Calculated properties

## SiH₂Br₂ in C2/c
r2SCAN+D3(BJ) results
unit cell volume: 890.9 Å³
number of formula units Z: 8

## intermetallic Mn₂CoPd in Fm-3m
r²SCAN results
unit cell volume (16 atoms): 215.4 Å³